DFT results

Within r2SCAN, MgNi<sub>3</sub>Si<sub>2</sub> [No. 194] is found to have a CIELAB lightness L* of 77, a colour parameter a* of 1, a CIELAB b* of 3 and a CIELAB chroma of 3.
Ta<sub>2</sub>NbTe<sub>6</sub> [No. 12] was studied in r²SCAN+rVV10, where its CIELAB lightness L* equals 69, its colour parameter a* equals 1, its CIELAB b* equals 2 and its CIELAB chroma equals 2.